Calculated properties

compound & space group & method & result \\
\hline
AlNi$_9$Zr$_2$ & No. 123 & r²SCAN & formation energy relative to the convex hull 17 meV/atom; cohesive energy of the solid 5.16 eV atom⁻¹; density of states at the Fermi energy 0.38 per eV per atom; bare electronic specific heat coefficient γ 10.7 mJ/(mol K²); crystallographic density D$_x$ 8.38 g cm⁻³ \\
FeTaZr$_2$ & No. 99 & r²SCAN & formation energy relative to the convex hull 111 meV/atom; cohesive energy of the solid 5.97 eV atom⁻¹; density of states at the Fermi energy 0.83 per eV per atom; bare electronic specific heat coefficient γ 7.80 mJ/(mol K²); crystallographic density D$_x$ 9.35 g cm⁻³; formation energy E$_f$ calculated with spin–orbit coupling (SOC) 0.029 eV atom⁻¹ \\
ScFe4Sn & F-43m & r²SCAN & formation energy relative to the convex hull 120 meV/atom; cohesive energy of the solid 4.44 eV atom⁻¹; density of states at the Fermi energy 1.24 per eV per atom; bare electronic specific heat coefficient γ 17.52 mJ/(mol K²); crystallographic density D$_x$ 7.18 g cm⁻³; formation energy E$_f$ calculated with spin–orbit coupling (SOC) -0.111 eV atom⁻¹ \\
In$_4$Mg$_3$Ba$_2$ & No. 64 & r²SCAN & formation energy relative to the convex hull 99 meV/atom; cohesive energy of the solid 2.45 eV atom⁻¹; density of states at the Fermi energy 0.52 per eV per atom; bare electronic specific heat coefficient γ 11.07 mJ/(mol K²); crystallographic density D$_x$ 5.01 g cm⁻³ \\
In$_3$Ir$_2$TiZr$_2$ & No. 38 & r²SCAN & formation energy relative to the convex hull 22 meV/atom; cohesive energy of the solid 5.36 eV atom⁻¹; density of states at the Fermi energy 0.28 per eV per atom; bare electronic specific heat coefficient γ 5.28 mJ/(mol K²); crystallographic density D$_x$ 10.29 g cm⁻³; formation energy E$_f$ calculated with spin–orbit coupling (SOC) -0.670 eV atom⁻¹ \\
Ti2VMn5B2 & P4/mbm & r²SCAN & formation energy relative to the convex hull 61 meV/atom; cohesive energy of the solid 4.62 eV atom⁻¹; density of states at the Fermi energy 0.44 per eV per atom; bare electronic specific heat coefficient γ 10.4 mJ/(mol K²); crystallographic density D$_x$ 6.43 g cm⁻³ \\
Cu$_3$PdBa$_2$Sb$_4$ & No. 115 & r²SCAN & formation energy relative to the convex hull 29 meV/atom; cohesive energy of the solid 3.61 eV atom⁻¹; density of states at the Fermi energy 0.39 per eV per atom; bare electronic specific heat coefficient γ 9.3 mJ/(mol K²); crystallographic density D$_x$ 7.36 g cm⁻³; formation energy E$_f$ calculated with spin–orbit coupling (SOC) -0.607 eV atom⁻¹ \\
Mg12Pd6Ga & R-3 & r²SCAN & formation energy relative to the convex hull 76 meV/atom; cohesive energy of the solid 2.98 eV atom⁻¹; density of states at the Fermi energy 0.38 per eV per atom; bare electronic specific heat coefficient γ 16.9 mJ/(mol K²); crystallographic density D$_x$ 4.88 g cm⁻³ \\
Sr4AuN2 & Cmcm & r²SCAN+rVV10 & formation energy relative to the convex hull 76 meV/atom; cohesive energy of the solid 3.70 eV atom⁻¹; density of states at the Fermi energy 0.35 per eV per atom; bare electronic specific heat coefficient γ 5.74 mJ/(mol K²); crystallographic density D$_x$ 5.61 g cm⁻³; formation energy E$_f$ calculated with spin–orbit coupling (SOC) -0.668 eV atom⁻¹ \\
Ni14RhZn & Amm2 & r²SCAN & formation energy relative to the convex hull 50 meV/atom; cohesive energy of the solid 4.51 eV atom⁻¹; density of states at the Fermi energy 1.13 per eV per atom; bare electronic specific heat coefficient γ 42.7 mJ/(mol K²); crystallographic density D$_x$ 9.41 g cm⁻³ \\
Sn$_3$Pt$_2$PdLaCa$_2$ & No. 38 & r²SCAN & formation energy relative to the convex hull 30 meV/atom; cohesive energy of the solid 4.68 eV atom⁻¹; density of states at the Fermi energy 0.50 per eV per atom; bare electronic specific heat coefficient γ 10.62 mJ/(mol K²); crystallographic density D$_x$ 8.69 g cm⁻³; formation energy E$_f$ calculated with spin–orbit coupling (SOC) -0.956 eV atom⁻¹ \\
GaMn & No. 139 & r²SCAN & formation energy relative to the convex hull 119 meV/atom; cohesive energy of the solid 3.15 eV atom⁻¹; density of states at the Fermi energy 0.63 per eV per atom; bare electronic specific heat coefficient γ 2.98 mJ/(mol K²); crystallographic density D$_x$ 6.55 g cm⁻³ \\
IrSc$_2$Li & No. 225 & r²SCAN & formation energy relative to the convex hull 0.0 meV/atom; cohesive energy of the solid 4.88 eV atom⁻¹; density of states at the Fermi energy 0.59 per eV per atom; bare electronic specific heat coefficient γ 5.52 mJ/(mol K²); crystallographic density D$_x$ 6.93 g cm⁻³; formation energy E$_f$ calculated with spin–orbit coupling (SOC) -0.695 eV atom⁻¹ \\
ZrNiCuIn & F-43m & r²SCAN & formation energy relative to the convex hull 0.0 meV/atom; cohesive energy of the solid 4.54 eV atom⁻¹; density of states at the Fermi energy 0.38 per eV per atom; bare electronic specific heat coefficient γ 3.60 mJ/(mol K²); crystallographic density D$_x$ 8.63 g cm⁻³ \\
Sn$_4$In$_2$Mg$_3$ & No. 12 & r²SCAN & formation energy relative to the convex hull 132 meV/atom; cohesive energy of the solid 2.55 eV atom⁻¹; density of states at the Fermi energy 0.42 per eV per atom; bare electronic specific heat coefficient γ 8.91 mJ/(mol K²); crystallographic density D$_x$ 5.82 g cm⁻³; formation energy E$_f$ calculated with spin–orbit coupling (SOC) 0.003 eV atom⁻¹ \\
Sn$_2$PtMg & No. 63 & r²SCAN & formation energy relative to the convex hull 138 meV/atom; cohesive energy of the solid 3.89 eV atom⁻¹; density of states at the Fermi energy 0.29 per eV per atom; bare electronic specific heat coefficient γ 2.76 mJ/(mol K²); crystallographic density D$_x$ 8.86 g cm⁻³; formation energy E$_f$ calculated with spin–orbit coupling (SOC) -0.393 eV atom⁻¹ \\
Ga$_2$ZnCoBa & No. 123 & r²SCAN & formation energy relative to the convex hull 89 meV/atom; cohesive energy of the solid 3.07 eV atom⁻¹; density of states at the Fermi energy 0.30 per eV per atom; bare electronic specific heat coefficient γ 3.55 mJ/(mol K²); crystallographic density D$_x$ 6.43 g cm⁻³ \\
YTi4Ir5 & P4/mmm & r²SCAN & formation energy relative to the convex hull 62 meV/atom; cohesive energy of the solid 6.75 eV atom⁻¹; density of states at the Fermi energy 0.81 per eV per atom; bare electronic specific heat coefficient γ 19.2 mJ/(mol K²); crystallographic density D$_x$ 12.97 g cm⁻³; formation energy E$_f$ calculated with spin–orbit coupling (SOC) -0.895 eV atom⁻¹ \\
LaTiAlGe2 & I-4m2 & r²SCAN & formation energy relative to the convex hull 85 meV/atom; cohesive energy of the solid 4.67 eV atom⁻¹; density of states at the Fermi energy 0.51 per eV per atom; bare electronic specific heat coefficient γ 6.00 mJ/(mol K²); crystallographic density D$_x$ 5.87 g cm⁻³ \\
Cr2SiO6 & Pnnm & r²SCAN+U & formation energy relative to the convex hull 95 meV/atom; density of states at the Fermi energy 0.07 per eV per atom; bare electronic specific heat coefficient γ 1.44 mJ/(mol K²); crystallographic density D$_x$ 4.44 g cm⁻³ \\
Pd$_5$Rh$_4$Ge$_4$ & No. 87 & r²SCAN & formation energy relative to the convex hull 66 meV/atom; cohesive energy of the solid 4.86 eV atom⁻¹; density of states at the Fermi energy 0.59 per eV per atom; bare electronic specific heat coefficient γ 18.1 mJ/(mol K²); crystallographic density D$_x$ 10.75 g cm⁻³ \\
SmCr$_2$Si$_2$ & I4/mmm & r²SCAN & formation energy relative to the convex hull 0.0 meV/atom; density of states at the Fermi energy 0.42 per eV per atom; bare electronic specific heat coefficient γ 4.90 mJ/(mol K²); crystallographic density D$_x$ 5.89 g cm⁻³; net magnetic moment excluding 4f moments 0.00 μB per formula unit \\
LaCu6Zn6 & Immm & r²SCAN & formation energy relative to the convex hull 52 meV/atom; cohesive energy of the solid 2.94 eV atom⁻¹; density of states at the Fermi energy 0.42 per eV per atom; bare electronic specific heat coefficient γ 12.9 mJ/(mol K²); crystallographic density D$_x$ 8.05 g cm⁻³ \\
TaMoSe2S2 & P-6m2 & r²SCAN+rVV10 & formation energy relative to the convex hull 0.0 meV/atom; cohesive energy of the solid 5.30 eV atom⁻¹; density of states at the Fermi energy 0.38 per eV per atom; bare electronic specific heat coefficient γ 5.40 mJ/(mol K²); crystallographic density D$_x$ 6.87 g cm⁻³; formation energy E$_f$ calculated with spin–orbit coupling (SOC) -0.980 eV atom⁻¹ \\